Simulation summary

With HSE06 + spin-orbit coupling, we obtain for the interface of GaAs0.1875Sb0.8125 with aluminum arsenide on In0.36Ga0.64As(001) a CBM of AlAs relative to GaAs0.1875Sb0.8125 of -0.212 eV, a VBM of GaAs0.1875Sb0.8125 relative to AlAs of 1.29 eV, a calculated bandgap of GaAs0.1875Sb0.8125 of 0.684 eV and a calculated bandgap of AlAs of 1.76 eV.
With HSE06 + spin-orbit coupling, we obtain for In0.1875Ga0.8125As0.625Sb0.375/Al0.5Ga0.5As0.375Sb0.625 on InP(001) a CBM of Al0.5Ga0.5As0.375Sb0.625 relative to In0.1875Ga0.8125As0.625Sb0.375 of 0.727 eV, a VBM of In0.1875Ga0.8125As0.625Sb0.375 relative to Al0.5Ga0.5As0.375Sb0.625 of 0.0643 eV, a calculated bandgap of In0.1875Ga0.8125As0.625Sb0.375 of 0.552 eV and a calculated bandgap of Al0.5Ga0.5As0.375Sb0.625 of 1.34 eV.
Calculations on Si0.03125Ge0.96875/Si0.9375Sn0.0625 on Si0.375Ge0.625(001) with HSE06 + spin-orbit coupling yield a CBM of Si0.9375Sn0.0625 relative to Si0.03125Ge0.96875 of -0.570 eV, a VBM of Si0.03125Ge0.96875 relative to Si0.9375Sn0.0625 of 0.626 eV, a calculated bandgap of Si0.03125Ge0.96875 of 0.729 eV and a calculated bandgap of Si0.9375Sn0.0625 of 0.784 eV.
Calculations on the interface of La0.5Y0.5ScO3 with BaSn0.25Ti0.75O3 on BaSn0.25Ti0.75O3(001) with a dielectric-dependent hybrid + spin-orbit coupling (remark: this method failed a lab check: barrier for electrons) yield a CBM of BaSn0.25Ti0.75O3 relative to La0.5Y0.5ScO3 of -2.644 eV.
With HSE06 + spin-orbit coupling, we obtain for the interface of Al0.625Ga0.375N with Al0.0625Ga0.9375N on Al0.0625Ga0.9375N(0001) a CBM of Al0.0625Ga0.9375N relative to Al0.625Ga0.375N of -0.657 eV, a calculated bandgap of Al0.625Ga0.375N of 4.340 eV and a calculated bandgap of Al0.0625Ga0.9375N of 3.355 eV.
With HSE06 + spin-orbit coupling, we obtain for Hg0.125Mg0.875Se0.0625Te0.9375/Hg0.1875Cd0.8125Se0.25Te0.75 on CdTe(001) a CBM of Hg0.1875Cd0.8125Se0.25Te0.75 relative to Hg0.125Mg0.875Se0.0625Te0.9375 of -1.039 eV, a VBM of Hg0.125Mg0.875Se0.0625Te0.9375 relative to Hg0.1875Cd0.8125Se0.25Te0.75 of -0.471 eV, a calculated bandgap of Hg0.125Mg0.875Se0.0625Te0.9375 of 2.284 eV and a calculated bandgap of Hg0.1875Cd0.8125Se0.25Te0.75 of 0.774 eV.
With a dielectric-dependent hybrid + spin-orbit coupling, we obtain for the interface of K0.5Na0.5Ta0.5Nb0.5O3 with LaAl0.25Sc0.75O3 on K0.5Na0.5Ta0.5Nb0.5O3(001) (remark: this method failed a lab check: barrier for electrons) a CBM of LaAl0.25Sc0.75O3 relative to K0.5Na0.5Ta0.5Nb0.5O3 of 2.927 eV.
Calculations on the interface of Zn0.125Mg0.875S with Zn0.3125Cd0.6875S on GaAs(001) with HSE06 + spin-orbit coupling yield a CBM of Zn0.3125Cd0.6875S relative to Zn0.125Mg0.875S of -1.072 eV, a VBM of Zn0.125Mg0.875S relative to Zn0.3125Cd0.6875S of -0.827 eV, a calculated bandgap of Zn0.125Mg0.875S of 4.251 eV and a calculated bandgap of Zn0.3125Cd0.6875S of 2.353 eV.
Calculations on the interface of Si0.65625Ge0.34375 with silicon on Si(001) with HSE06 + spin-orbit coupling yield a CBM of Si relative to Si0.65625Ge0.34375 of -0.112 eV, a VBM of Si0.65625Ge0.34375 relative to Si of 0.359 eV, a calculated bandgap of Si0.65625Ge0.34375 of 0.875 eV and a calculated bandgap of Si of 1.123 eV.
Calculations on the interface of In0.5Ga0.5As with In0.6875Al0.3125P on AlAs(001) with HSE06 + spin-orbit coupling yield a CBM of In0.6875Al0.3125P relative to In0.5Ga0.5As of 0.648 eV, a VBM of In0.5Ga0.5As relative to In0.6875Al0.3125P of 0.717 eV, a calculated bandgap of In0.5Ga0.5As of 0.767 eV and a calculated bandgap of In0.6875Al0.3125P of 2.13 eV.
With a dielectric-dependent hybrid + spin-orbit coupling, we obtain for the interface of β-Al0.25In0.25Ga1.5O3 with β-Al1.5In0.25Ga0.25O3 on β-Al0.25In0.25Ga1.5O3(010) a CBM of β-Al1.5In0.25Ga0.25O3 relative to β-Al0.25In0.25Ga1.5O3 of 0.927 eV, a calculated bandgap of β-Al0.25In0.25Ga1.5O3 of 4.944 eV and a calculated bandgap of β-Al1.5In0.25Ga0.25O3 of 6.067 eV.
With a dielectric-dependent hybrid + spin-orbit coupling, we obtain for the interface of Ba0.5Ca0.5Zr0.75Ti0.25O3 with lead metastannate on Ba0.5Ca0.5Zr0.75Ti0.25O3(001) (remark: this method failed a lab check: barrier for electrons) a CBM of PbSnO3 relative to Ba0.5Ca0.5Zr0.75Ti0.25O3 of -0.618 eV.
Calculations on the interface of BiYO3 with Sr0.5Pb0.5ZrO3 on Sr0.5Pb0.5ZrO3(001) with a dielectric-dependent hybrid + spin-orbit coupling (remark: this method failed a lab check: barrier for electrons) yield a CBM of Sr0.5Pb0.5ZrO3 relative to BiYO3 of 0.497 eV.
Calculations on Si/Si0.53125Ge0.46875 on Si0.28125Ge0.71875(001) with HSE06 + spin-orbit coupling yield a CBM of Si0.53125Ge0.46875 relative to Si of 0.407 eV, a VBM of Si relative to Si0.53125Ge0.46875 of -0.226 eV, a calculated bandgap of Si of 0.648 eV and a calculated bandgap of Si0.53125Ge0.46875 of 0.830 eV.
With HSE06 + spin-orbit coupling, we obtain for ZnTe/MgS0.4375Te0.5625 on GaSb(110) a CBM of MgS0.4375Te0.5625 relative to ZnTe of -0.0588 eV, a VBM of ZnTe relative to MgS0.4375Te0.5625 of 0.923 eV, a calculated bandgap of ZnTe of 1.95 eV and a calculated bandgap of MgS0.4375Te0.5625 of 2.82 eV.
Calculations on the interface of In0.5Al0.5P with In0.25Ga0.75P on GaAs(001) with HSE06 + spin-orbit coupling yield a CBM of In0.25Ga0.75P relative to In0.5Al0.5P of 0.089 eV, a VBM of In0.5Al0.5P relative to In0.25Ga0.75P of -0.369 eV, a calculated bandgap of In0.5Al0.5P of 2.199 eV and a calculated bandgap of In0.25Ga0.75P of 1.919 eV.
With HSE06 + spin-orbit coupling, we obtain for the interface of In0.6875Al0.3125As with In0.5625Al0.4375As on In0.875Al0.125P(110) a CBM of In0.5625Al0.4375As relative to In0.6875Al0.3125As of 0.161 eV, a VBM of In0.6875Al0.3125As relative to In0.5625Al0.4375As of 0.132 eV, a calculated bandgap of In0.6875Al0.3125As of 1.04 eV and a calculated bandgap of In0.5625Al0.4375As of 1.33 eV.
With HSE06 + spin-orbit coupling, we obtain for the interface of Al0.875Ga0.125As0.5P0.5 with Al0.375Ga0.625As0.25P0.75 on GaP(001) a CBM of Al0.375Ga0.625As0.25P0.75 relative to Al0.875Ga0.125As0.5P0.5 of 0.257 eV, a VBM of Al0.875Ga0.125As0.5P0.5 relative to Al0.375Ga0.625As0.25P0.75 of -0.122 eV, a calculated bandgap of Al0.875Ga0.125As0.5P0.5 of 1.848 eV and a calculated bandgap of Al0.375Ga0.625As0.25P0.75 of 1.983 eV.
Calculations on the interface of Al0.3125Ga0.6875As with In0.25Al0.75P on GaAs(001) with HSE06 + spin-orbit coupling yield a CBM of In0.25Al0.75P relative to Al0.3125Ga0.6875As of -0.337 eV, a VBM of Al0.3125Ga0.6875As relative to In0.25Al0.75P of 0.668 eV, a calculated bandgap of Al0.3125Ga0.6875As of 1.72 eV and a calculated bandgap of In0.25Al0.75P of 2.05 eV.
With HSE06 + spin-orbit coupling, we obtain for In0.375Ga0.625P/Al0.9375Ga0.0625As on GaAs(001) a CBM of Al0.9375Ga0.0625As relative to In0.375Ga0.625P of -0.071 eV, a VBM of In0.375Ga0.625P relative to Al0.9375Ga0.0625As of 0.088 eV, a calculated bandgap of In0.375Ga0.625P of 1.951 eV and a calculated bandgap of Al0.9375Ga0.0625As of 1.968 eV.
With HSE06 + spin-orbit coupling, we obtain for the interface of In0.1875Ga0.8125As0.3125P0.6875 with Al0.625Ga0.375As0.25P0.75 on GaAs(001) a CBM of Al0.625Ga0.375As0.25P0.75 relative to In0.1875Ga0.8125As0.3125P0.6875 of -0.252 eV, a VBM of In0.1875Ga0.8125As0.3125P0.6875 relative to Al0.625Ga0.375As0.25P0.75 of 0.325 eV, a calculated bandgap of In0.1875Ga0.8125As0.3125P0.6875 of 1.743 eV and a calculated bandgap of Al0.625Ga0.375As0.25P0.75 of 1.816 eV.
Calculations on the interface of CdS0.375Se0.5625Te0.0625 with Zn0.75Cd0.25Se0.25Te0.75 on ZnTe(001) with HSE06 + spin-orbit coupling yield a CBM of Zn0.75Cd0.25Se0.25Te0.75 relative to CdS0.375Se0.5625Te0.0625 of 0.845 eV, a VBM of CdS0.375Se0.5625Te0.0625 relative to Zn0.75Cd0.25Se0.25Te0.75 of -0.659 eV, a calculated bandgap of CdS0.375Se0.5625Te0.0625 of 1.43 eV and a calculated bandgap of Zn0.75Cd0.25Se0.25Te0.75 of 1.61 eV.
Calculations on the interface of lanthanum scandate with strontium hafnate on PbSnO3(001) with a dielectric-dependent hybrid + spin-orbit coupling (remark: this method failed a lab check: barrier for electrons) yield a CBM of SrHfO3 relative to LaScO3 of -0.222 eV.
With a dielectric-dependent hybrid + spin-orbit coupling, we obtain for KTaO3/LaScO3 on KTaO3(001) (remark: this method failed a lab check: barrier for electrons) a CBM of LaScO3 relative to KTaO3 of 2.553 eV.